PBEsol+DMFT predicts that W₂Ti (Cmcm) has an electronic specific heat coefficient Cel/T of 6.123 mJ/(mol K²).